Simulation summary

Q: What does r²SCAN give for Ga$_3$CuGd [No. 107]?
A: The electric field gradient V$_{zz}$ at Gd is 8.36 ×10²¹ V/m², the EFG asymmetry (Gd) is 0.00, the magnitude of the Gd quadrupole coupling constant is 257 MHz, the highest nuclear quadrupole resonance frequency of gadolinium is 128 MHz, the electric field gradient V$_{zz}$ at Cu is -0.96 ×10²¹ V/m² and the EFG asymmetry (Cu) is 0.00.

Task: estimate the r2SCAN-L result for ZnMg$_2$Pd$_9$ [No. 164].
Answer: DOS within ~0.4 eV of E$_F$ 0.850 states/eV per atom and E$_{mix}$ (ref. Pd$_3$Zn and Pd$_3$Mg, both Pm$\bar{3}$m) 1.470 meV/atom

Q: What does r2SCAN+rVV10 give for Ca$_2$Ba$_2$Sb$_2$O [No. 139]?
A: The mean atomic volume is 30.0 Å³ per atom.

Task: estimate the r2SCAN with spin–orbit coupling result for PaLi$_5$Se$_5$ [No. 12].
Answer: r2SCAN gap with SOC 1.45 eV